According to DFT-r2SCAN, CaPdAl in Pnma, orthorhombic has a Pd 4d orbital occupancy per atom of 9.5, a normalized first moment of the occupied Pd 4d projected density of states about EF of -3.44 eV, an Al 3p orbital occupancy per atom of 2.5 and a normalized first moment of the occupied Al 3p projected density of states about EF of -2.47 eV.
According to r2SCAN+rVV10, NaClO2·3H2O in P-1, triclinic has a H 1s orbital occupancy per atom of 0.4, a hydrogen 1s band centre (filled states only, valence band top at zero) of -7.71 eV, a Cl 3p orbital occupancy per atom of 3.6, a chlorine 3p band centre (filled states only, valence band top at zero) of -5.63 eV, an O 2p orbital occupancy per atom of 4.9 and an oxygen 2p band centre (filled states only, valence band top at zero) of -4.18 eV.
At the DFT-r2SCAN level, MgS in R3m shows a S 3p orbital occupancy per atom of 5.5 and a sulfur 3p band centre (filled states only, valence band top at zero) of -1.27 eV.
According to DFT-r2SCAN, Sc3AlC4 in Immm, orthorhombic has a Sc 3d orbital occupancy per atom of 1.8, a normalized first moment of the occupied Sc 3d projected density of states about EF of -3.22 eV, an Al 3p orbital occupancy per atom of 1.9, a normalized first moment of the occupied Al 3p projected density of states about EF of -5.37 eV, a C 2p orbital occupancy per atom of 3.4 and a normalized first moment of the occupied C 2p projected density of states about EF of -4.74 eV.
According to DFT-r2SCAN, Ni8Ge2B3 in Pmmn, orthorhombic has a B 2p orbital occupancy per atom of 2.8 and a normalized first moment of the occupied B 2p projected density of states about EF of -5.49 eV.
According to DFT-r2SCAN, BaIn2As2O7 in R32 has a Ba 5p orbital occupancy per atom of 5.9, a barium 5p band centre (filled states only, valence band top at zero) of -11.06 eV, an In 5s orbital occupancy per atom of 0.6, an indium 5s band centre (filled states only, valence band top at zero) of -5.15 eV, an In 5p orbital occupancy per atom of 0.8 and an indium 5p band centre (filled states only, valence band top at zero) of -3.06 eV.
According to r2SCAN+rVV10, C5H12AlN in P21/c has a N 2p orbital occupancy per atom of 4.0, a nitrogen 2p band centre (filled states only, valence band top at zero) of -3.80 eV, a H 1s orbital occupancy per atom of 0.8, a hydrogen 1s band centre (filled states only, valence band top at zero) of -3.83 eV, an Al 3p orbital occupancy per atom of 1.3 and an aluminum 3p band centre (filled states only, valence band top at zero) of -1.67 eV.
At the r2SCAN+rVV10 level, Na2Y3AgSe6 in C2/m, monoclinic shows an Ag 4d orbital occupancy per atom of 9.9, a silver 4d band centre (filled states only, valence band top at zero) of -2.72 eV, an Y 4d orbital occupancy per atom of 1.8, a Se 4p orbital occupancy per atom of 4.9 and a selenium 4p band centre (filled states only, valence band top at zero) of -1.98 eV.